DFT results

Crystal & Symmetry & System & Functional & Remark & Result \\
\hline
tetragonal ordered In₀.₇₅Al₀.₂₅N & I4̄2m & - & DFT (r2SCAN) & - & shear modulus 70 GPa; Young's modulus 182 GPa \\
triclinic CuMg₂As₂O₈ & P1̄ & calculated at 600 K & DFT (r2SCAN) & - & lattice thermal conductivity 5.3 W/(m K); isotopically pure lattice thermal conductivity 5.4 W/(m K); lattice thermal conductivity in 100 nm grains 4.1 W/(m K); lattice thermal diffusivity 1.7 mm²/s; isochoric heat capacity 3.13 MJ/(m³ K); heat capacity weighted anharmonic linewidth percent of frequency 3.2 \\
monoclinic HfSrGeO₅ & C2/c & calculated at 600 K & DFT (r2SCAN) & - & frequency below which heat is carried in 100 nm grains (50%) 90 cm-1; frequency below which heat is carried in 100 nm grains (90%) 588 cm-1 \\
orthorhombic AgNi₃Fe₂O₁₀B₂ & Pbam & - & hybrid DFT (HSE06) & - & largest atomic moment 4.04 μB; magnetisation 0.00 T; lead of parallel spins over the best other order -44 meV per magnetic atom \\
cubic Ga₂Fe & Fm3̄m & - & DFT (PBEsol) & not the ground state; doubtful & volume 14.7 Å³ per atom \\
Sr6MgAg & I4/mmm & - & DFT (r2SCAN) & - & field gradient Vzz (Mg) -0.05 ×10²¹ V/m²; field gradient's asymmetry (Mg) 0.00; quadrupole coupling size (Mg) 0.229 MHz; highest NQR line (Mg) 0.069 MHz; field gradient Vzz (Ag) 2.48 ×10²¹ V/m²; field gradient's asymmetry (Ag) 0.00 \\
cubic AlIrMg₂ & F4̄3m & (331) slab & DFT (r2SCAN) & - & surface energy 1.11 J/m² \\
tetragonal Pd₄IrSc₅ & P4/mmm & - & DFT (r2SCAN) & - & mean Bader basin volume (Sc) 10.6 Å³; mean Bader basin volume (Ir) 25.5 Å³; mean Bader basin volume (Pd) 24.4 Å³ \\
orthorhombic Ag₂SrSiSe₄ & I222 & (001) slab, top layer Ag, then 2 Se, from the bulk band edges & r2SCAN+rVV10 & - & surface ionization energy 4.43 eV \\
tetragonal Cu₄SrAsP₂ & P4/mmm & - & DFT (r2SCAN) & - & elastic constant (C11) 181 GPa; elastic constant (C12) 43.9 GPa; elastic constant (C13) 77.1 GPa; elastic constant (C33) 132 GPa; elastic constant (C44) 53.9 GPa; elastic constant (C66) 30.9 GPa \\
monoclinic Ag₆W₃O₂₀Te₄ & C2/c & substitutional manganese impurity at the tellurium site (Mn_Te) & hybrid DFT (HSE06) & further charges may be stable & transition level above valence band (-1/-2) 2.58 eV; transition level below conduction band (-1/-2) 1.31 eV \\
orthorhombic In₅MoHf₆ & Cmmm & - & DFT (r2SCAN) & - & mean Bader basin volume (Hf) 17.8 Å³; mean Bader basin volume (Mo) 22.9 Å³; mean Bader basin volume (In) 24.2 Å³ \\
SrBi2O4 & R-3m & - & hybrid DFT (HSE06) & - & electronic permittivity 4.28; refractive index 2.07; birefringence 0.207; reflectance below the gap 0.121; electronic polarisability 16.7 Å³ per formula unit \\
ZnSe(100) [F4̄3m] with a SiO₂(110) [I4̄2d] overlayer & - & - & r2SCAN+rVV10 & - & shortest distance across 1.92 Å \\
FeCo3Ni3 & P63/m & (10-10) surface, 11.3 Å film & DFT (PBEsol) & - & density of states within about 0.2 eV of the Fermi level 0.940 states/eV per atom; spin polarisation near the Fermi level -64.58 %; largest spin moment on one atom 2.675 μB \\
tetragonal Bi₂Co₂VTi & P4̄m2 & - & BLYP & - & energy of formation -0.02 eV per atom \\
BaAl2TeO6 & C2/c & - & DFT (r2SCAN) & - & energy above hull 96 meV/atom; cohesive energy 5.46 eV/atom; density 4.61 g/cm³; formation energy with spin-orbit coupling -2.605 eV/atom \\
K3AuSn4 & Pmmn & at 300 K & DFT (r2SCAN) & - & lattice thermal conductivity (a) 0.39 W/(m K); lattice thermal conductivity (b) 0.39 W/(m K); lattice thermal conductivity (c) 1.1 W/(m K) \\
monoclinic Pu₂BiNa₃Se₆ & C2/m & - & r2SCAN+rVV10 & - & energy above hull 0.0 meV/atom; cohesive energy 3.93 eV/atom; density 6.49 g/cm³; formation energy with spin-orbit coupling -1.422 eV/atom \\
monoclinic SnGaBa₂P & P2₁/m & n-type conduction & HSE06 + SOC & - & highest power factor over relaxation time (300 K) 13 ×10¹⁰ W/(m K² s); highest power factor over relaxation time (600 K) 28 ×10¹⁰ W/(m K² s); highest power factor over relaxation time (900 K) 39 ×10¹⁰ W/(m K² s) \\
hexagonal Al₅GaSr₃Ba₂ & P6̄m2 & - & DFT (r2SCAN) & - & electrons per atom (filled shells, Al 3p) 2.6; band centre from the Fermi level (filled shells, Al 3p) -2.32 eV \\
orthorhombic Co₃FeCr₂Ta₆ & Immm & - & DFT (PBEsol) & - & density of states within about 0.4 eV of the Fermi level 0.822 states/eV per atom; spin polarisation near the Fermi level 22.27 %; shear modulus (Hill average) 79.37 GPa; Young's modulus (Hill average) 214.1 GPa; largest spin moment on one atom 1.071 μB; Poisson's ratio (Hill average) 0.349 \\
ferrobustamite (FeCaSi₂O₆) & - & - & r2SCAN+U & - & electron mass (at 19° from a) 0.51 m_e; electron mass (at 16° from [11−1]) 0.53 m_e; electron mass (at 12° from [1−1−1]) 0.54 m_e \\
RbCeTiS4 & P21/m & - & r2SCAN+rVV10 & - & computed least direct gap 0.88 eV \\